Computed values

Q: What does r2SCAN meta-GGA give for a cubic Ni₃In(111) slab (Pm3̄m, No. 221) (Ni₃In-terminated, with Ni₃In beneath)?
A: The tensile surface stress τ averaged over in-plane directions is 2.2 N/m.